P6/mmm NbAu2(11-20) on Fm-3m MgSe(100); r2SCAN+rVV10; closest atomic contact across the interface: 2.74 angstrom; interfacial dipole shift: 2.12 eV
Ti13Ir8Sn3O3 (R-3m); r2SCAN; formation energy from the elements: -1.18 eV per atom
SnGa9In2 (P4/mmm); r2SCAN; hyperbolic bandwidth: 0.00 eV; mean interband ε″ (800–2500 nm): 50
MnBaH2Cl8 (C2/m); r2SCAN+U+rVV10 shifted to the HSE06 gap; refractive index extrapolated to infinite wavelength: 1.97; optical permittivity ε_opt: 3.90; index of refraction n for 589 nm light: 2.19; long-wavelength birefringence: 0.113; birefringence (λ = 589 nm): 0.158; energy at which direct absorption first reaches 1 per micrometre: 2.09 eV
Li3SrMnN3 (R-3), at 300 K; r2SCAN; phonon frequency below which 50% of the heat is carried: 66 1/cm; phonon frequency below which 90% of the heat is carried: 177 1/cm
YPd6Cu5 (Cmmm); r2SCAN; plasma frequency ω_p: 4.19 eV; root-mean-square Fermi velocity: 6.43 ×10⁵ m/s; product of resistivity and mean free path: 19.1 ×10⁻¹⁶ Ω m²; minimum plasma frequency: 3.83 eV; max. plasma freq.: 4.41 eV; product of bulk resistivity and mean free path (ρ_0λ) along the optimal axis: 17.9 ×10⁻¹⁶ Ω m²
magnesium orthogermanate (Mg2GeO4) (Imma), Al_Ge, in the growth that favours it most; r2SCAN with HSE06 band edges (remark: further charges may be stable); defect formation energy of the 0 charge state for E_F at the valence band edge: 1.43 eV; defect formation energy of the -1 charge state for E_F at the valence band edge: 3.22 eV
Mo2CdCaO8 (I-4), on the lattice of SrCaMo2O8; SCAN (remark: doubtful); hole conductivity effective mass (directional harmonic mean): 2.496 m_e
NbTaAg6S8 (P-4m2); r2SCAN+rVV10 and r2SCAN; highest electromechanical coupling k² in the thickness-shear mode: 0.3 %; highest e_31,f under substrate clamping: 0.05 C/m2; maximum thin-film energy harvesting figure of merit: 0.06 GPa
Al9Fe2Ba (P6/mmm); r2SCAN; barium phonon band centre: 74 1/cm; iron phonon band centre: 236 1/cm; aluminum phonon band centre: 250 1/cm
La2Rh2In (Immm); r2SCAN; CIE 1976 lightness: 75; CIELAB a*: 2; CIELAB b*: 0.00; chroma (C*_ab): 2
ZrRb3S3 (C2/m); r2SCAN+rVV10; formation energy from the elements: -1.52 eV per atom